Co2MnSi(110) grown on magnesium selenide (100)
functional: r2SCAN+rVV10
remark: this method failed a lab check: work of separation
ideal work of separation (W_sep): 1.05 J m⁻²

silver bromide (100) grown on lead sulfide (100)
functional: r2SCAN+rVV10
ideal work of separation (W_sep): 0.768 J m⁻²
smallest cross-interface atomic separation: 2.61 angstrom
interface dipole barrier: 1.04 eV